Crystal & Symmetry & Case & Theory & Remark & Result \\
\hline
Rh5ZrSc2Si2 & P4/mbm, no. 127 & - & r²SCAN & - & energy above hull 16 meV/atom; cohesive energy 6.08 eV/atom; states at Fermi level 0.33 per eV per atom; unenhanced Sommerfeld coefficient 7.8 mJ/(mol K²); density 7.94 g/cm³ \\
Na2Pa2PuSe6 & C2/m & - & r2SCAN+rVV10 & - & energy above hull 58 meV/atom; cohesive energy 4.88 eV/atom; states at Fermi level 0.37 per eV per atom; unenhanced Sommerfeld coefficient 9.7 mJ/(mol K²); density 6.48 g/cm³; formation energy with spin-orbit coupling -1.602 eV/atom \\
PbCeBa & P4/nmm, no. 129 & - & r²SCAN & - & energy above hull 15 meV/atom; cohesive energy 3.59 eV/atom; states at Fermi level 0.56 per eV per atom; unenhanced Sommerfeld coefficient 3.93 mJ/(mol K²); density 6.71 g/cm³; formation energy with spin-orbit coupling -0.664 eV/atom \\
Cu2Ca3Ge3 & Cmcm, no. 63 & - & r²SCAN & - & energy above hull 21 meV/atom; cohesive energy 3.77 eV/atom; states at Fermi level 0.37 per eV per atom; unenhanced Sommerfeld coefficient 6.88 mJ/(mol K²); density 4.74 g/cm³ \\
NiRu3Zr2Si3 & Amm2, no. 38 & - & PBEsol+DMFT & - & electronic heat capacity coefficient γ 14.373 mJ/(mol K²) \\
RhZrY & Pmmn, no. 59 & - & r²SCAN & - & energy above hull 85 meV/atom; cohesive energy 5.66 eV/atom; states at Fermi level 0.74 per eV per atom; unenhanced Sommerfeld coefficient 5.25 mJ/(mol K²); density 7.01 g/cm³ \\
Al3Ag7Y2 & P2/m, no. 10 & - & r²SCAN & - & energy above hull 39 meV/atom; cohesive energy 3.53 eV/atom; states at Fermi level 0.38 per eV per atom; unenhanced Sommerfeld coefficient 10.8 mJ/(mol K²); density 7.29 g/cm³ \\
AmBi2O4At & P4/mmm, no. 123 & - & r²SCAN & - & energy above hull 0.0 meV/atom; states at Fermi level 0.03 per eV per atom; unenhanced Sommerfeld coefficient 0.56 mJ/(mol K²); density 9.93 g/cm³; formation energy with spin-orbit coupling -1.736 eV/atom \\
Al4Pt3RhLa2 & P-4m2, no. 115 & - & r²SCAN & - & energy above hull 25 meV/atom; cohesive energy 5.63 eV/atom; states at Fermi level 0.64 per eV per atom; unenhanced Sommerfeld coefficient 15.0 mJ/(mol K²); density 9.27 g/cm³; formation energy with spin-orbit coupling -1.158 eV/atom \\
Ag3Pd2Sr & P6/mmm, no. 191 & - & r²SCAN & - & energy above hull 8 meV/atom; cohesive energy 3.44 eV/atom; states at Fermi level 0.29 per eV per atom; unenhanced Sommerfeld coefficient 4.08 mJ/(mol K²); density 8.56 g/cm³ \\
AgPdLa & P-62m, no. 189 & - & r²SCAN & - & energy above hull 13 meV/atom; cohesive energy 4.26 eV/atom; states at Fermi level 0.53 per eV per atom; unenhanced Sommerfeld coefficient 3.72 mJ/(mol K²); density 8.56 g/cm³ \\
YPt3Sb & I4mm & - & r²SCAN & - & energy above hull 131 meV/atom; cohesive energy 5.58 eV/atom; states at Fermi level 0.40 per eV per atom; unenhanced Sommerfeld coefficient 4.75 mJ/(mol K²); density 13.1 g/cm³; formation energy with spin-orbit coupling -0.806 eV/atom \\
CoGe7 & P-3m1, no. 164 & - & PET-MAD, harmonic, on a structure that the potential relaxed and DFT didn't & - & ratio of the lowest phonon gap's upper edge to its lower (1 if there is no gap) by a learned potential 1; zero-point energy by a learned potential 32.7 meV per atom; vibrational entropy at 298 K by a learned potential 264.0 J/(mol K) \\
Ni2TaB4 & Immm, no. 71 & at 3 GPa & PBEsol+DMFT & - & electronic heat capacity coefficient γ 6.783 mJ/(mol K²) \\
Zn3Nb3C & Fd-3m, no. 227 & - & r²SCAN & - & energy above hull 0.0 meV/atom; cohesive energy 4.89 eV/atom; states at Fermi level 0.33 per eV per atom; unenhanced Sommerfeld coefficient 5.53 mJ/(mol K²); density 8.04 g/cm³ \\
Sn2PtMg8 & Immm, no. 71 & - & r²SCAN & - & energy above hull 67 meV/atom; cohesive energy 2.65 eV/atom; states at Fermi level 0.28 per eV per atom; unenhanced Sommerfeld coefficient 7.4 mJ/(mol K²); density 4.42 g/cm³; formation energy with spin-orbit coupling -0.296 eV/atom \\
Zr4O5N2 & I4cm & - & r²SCAN & - & isochoric heat capacity (50 K) 20 J/(mol K); isochoric heat capacity (100 K) 73 J/(mol K); isochoric heat capacity (200 K) 158 J/(mol K); isochoric heat capacity (298 K) 206 J/(mol K); isochoric heat capacity (600 K) 253 J/(mol K); isochoric heat capacity (1000 K) 266 J/(mol K) \\
La2YS3 & P-3m1 & - & r²SCAN & - & energy above hull 3 meV/atom; cohesive energy 5.85 eV/atom; states at Fermi level 0.53 per eV per atom; unenhanced Sommerfeld coefficient 7.50 mJ/(mol K²); density 5.34 g/cm³ \\
IrScCa & P4/nmm, no. 129 & - & r²SCAN & - & energy above hull 59 meV/atom; cohesive energy 5.10 eV/atom; states at Fermi level 0.33 per eV per atom; unenhanced Sommerfeld coefficient 2.31 mJ/(mol K²); density 6.59 g/cm³; formation energy with spin-orbit coupling -0.667 eV/atom \\
SnPd6Hf & P4/mmm, no. 123 & - & r²SCAN & - & energy above hull 0.0 meV/atom; cohesive energy 4.98 eV/atom; states at Fermi level 0.19 per eV per atom; unenhanced Sommerfeld coefficient 3.52 mJ/(mol K²); density 12.21 g/cm³; formation energy with spin-orbit coupling -0.696 eV/atom \\
a-Si23.8Ca18.7O39.6N17.8 & - & - & r2SCAN+rVV10 & a learned potential made the glass & vibrational entropy at 300 K 1.91 k_B per atom; zero-point energy 88.4 meV/atom \\
PdNiLa4N4 & Cmmm, no. 65 & +3.6% equibiaxial strain in (001), other strain components zero & PBEsol+DMFT & - & electronic heat capacity coefficient γ 0.36 mJ/(mol K²) \\
Sc2YO4 & Cmcm, no. 63 & - & r²SCAN & - & energy above hull 32 meV/atom; cohesive energy 7.01 eV/atom; states at Fermi level 0.14 per eV per atom; unenhanced Sommerfeld coefficient 2.38 mJ/(mol K²); density 4.86 g/cm³ \\
Mn3OF5 & P1, no. 1 & - & r2SCAN+U & - & energy above hull 43 meV/atom; states at Fermi level 0.19 per eV per atom; unenhanced Sommerfeld coefficient 4.14 mJ/(mol K²); density 4.12 g/cm³ \\